V2SiO4 [Fd-3m], start: r²SCAN by G0W0 from r2SCAN -> fundamental gap from single-shot GW on top of r²SCAN 2.38 eV, G0W0/r2SCAN lowest spin-allowed direct bandgap 2.38 eV, CBM spin splitting (G0W0, r²SCAN starting point) 0.00 eV, VBM spin splitting from G0W0 with an r2SCAN starting point 0.00 eV